Calculated properties

When Li4MoO5 in No. 15 is calculated with r2SCAN+U, harmonic, at constant volume, the harmonic heat capacity at 298 K by r2SCAN+U is 180 J/(mol K). We ran r2SCAN+U on MnFeSiO4 in Pnma and found that its isochoric heat capacity (50 K) is 16.8 J/(mol K), its isochoric heat capacity (100 K) is 51.8 J/(mol K), its isochoric heat capacity (200 K) is 100.1 J/(mol K), its isochoric heat capacity (298 K) is 126.0 J/(mol K), its isochoric heat capacity (600 K) is 157.5 J/(mol K) and its isochoric heat capacity (1000 K) is 168.0 J/(mol K). We ran r2SCAN on CeCuPb in No. 194 and found that its energy above hull is 45 meV/atom, its cohesive energy is 4.01 eV/atom, its states at Fermi level is 0.13 per eV per atom, its unenhanced Sommerfeld coefficient is 0.90 mJ/(mol K²), its density is 9.02 g/cm³ and its formation energy with spin-orbit coupling is -0.467 eV/atom. When Eu3BN3 in P4/mmm is calculated with r2SCAN, the energy above hull is 0.0 meV/atom, the cohesive energy is 5.12 eV/atom, the states at Fermi level is 0.33 per eV per atom, the unenhanced Sommerfeld coefficient is 5.53 mJ/(mol K²) and the density is 7.58 g/cm³. We ran r2SCAN+rVV10 on GeI3La3 in No. 214 and found that its energy above hull is 0.0 meV/atom, its cohesive energy is 4.53 eV/atom, its states at Fermi level is 0.41 per eV per atom, its unenhanced Sommerfeld coefficient is 6.86 mJ/(mol K²), its density is 5.71 g/cm³ and its formation energy with spin-orbit coupling is -1.501 eV/atom. When MgFe2Pd9 in P4/mmm is calculated with r2SCAN, the energy above hull is 6 meV/atom, the cohesive energy is 4.25 eV/atom, the states at Fermi level is 0.69 per eV per atom, the unenhanced Sommerfeld coefficient is 19.4 mJ/(mol K²) and the density is 10.34 g/cm³. When MgPd7Cu4 in P-1 is calculated with r2SCAN, the energy above hull is 39 meV/atom, the cohesive energy is 4.04 eV/atom, the states at Fermi level is 0.37 per eV per atom, the unenhanced Sommerfeld coefficient is 10.6 mJ/(mol K²) and the density is 10.14 g/cm³. When Heusler Co2TiSn in Fm-3m is calculated with r2SCAN, the isochoric heat capacity (50 K) is 17.2 J/(mol K), the isochoric heat capacity (100 K) is 54.4 J/(mol K), the isochoric heat capacity (200 K) is 84.4 J/(mol K), the isochoric heat capacity (298 K) is 92.4 J/(mol K), the isochoric heat capacity (600 K) is 98.0 J/(mol K) and the isochoric heat capacity (1000 K) is 99.2 J/(mol K). We ran first-order quasi-harmonic phonons in HSE06 (with r2SCAN's k-mesh correction) on La2N10OSi6Sr in No. 100 and found that its mean linear thermal expansion at 300 K by HSE06 is 3.5 10⁻⁶/K, its mean linear thermal expansion from 300 to 1000 K by HSE06 is 4.9 10⁻⁶/K, its mean Grüneisen parameter at 300 K by HSE06 is 0.75, its thermal pressure coefficient at 300 K by HSE06 is 1.55 MPa/K, its Reuss bulk modulus at 300 K by HSE06 is 145.2 GPa and its heat capacity at constant pressure at 300 K by HSE06 is 316 J/(mol K). When KSbSeTe in No. 11 is calculated with a learned potential, harmonic, on a structure that the potential relaxed and DFT didn't, the ratio of the lowest phonon gap's upper edge to its lower (1 if there is no gap) by a learned potential is 1.23, the zero-point energy by a learned potential is 20.5 meV per atom and the vibrational entropy at 298 K by a learned potential is 179.2 J/(mol K). We ran r2SCAN on AgAu2PdSn6 in No. 14 and found that its energy above hull is 85 meV/atom, its cohesive energy is 3.41 eV/atom, its states at Fermi level is 0.39 per eV per atom, its unenhanced Sommerfeld coefficient is 9.2 mJ/(mol K²), its density is 9.49 g/cm³ and its formation energy with spin-orbit coupling is -0.076 eV/atom. We ran r2SCAN on Y6Rh5In in Immm and found that its energy above hull is 65 meV/atom, its cohesive energy is 5.31 eV/atom, its states at Fermi level is 0.55 per eV per atom, its unenhanced Sommerfeld coefficient is 15.5 mJ/(mol K²) and its density is 7.67 g/cm³. When Cr2Li5O12V5 in No. 1 is calculated with r2SCAN+U, quasi-harmonic to first order, at constant pressure, with the electrons' part, if any, the heat capacity at constant pressure at 300 K by r2SCAN+U is 456 J/(mol K). When Fe3GaGe2 in P6/mmm is calculated with r2SCAN, the isochoric heat capacity (50 K) is 28.2 J/(mol K), the isochoric heat capacity (100 K) is 79.8 J/(mol K), the isochoric heat capacity (200 K) is 124.2 J/(mol K), the isochoric heat capacity (298 K) is 137.4 J/(mol K), the isochoric heat capacity (600 K) is 146.4 J/(mol K) and the isochoric heat capacity (1000 K) is 148.2 J/(mol K). When NbPdTi2 in No. 123 is calculated with r2SCAN, the energy above hull is 59 meV/atom, the cohesive energy is 5.26 eV/atom, the states at Fermi level is 0.97 per eV per atom, the unenhanced Sommerfeld coefficient is 9.12 mJ/(mol K²) and the density is 7.57 g/cm³. When ZrNb3Se8 in R-3m (on the lattice of ZrTi3Se8) is calculated with PBEsol+DMFT, the electronic heat capacity coefficient γ is 16.81 mJ/(mol K²).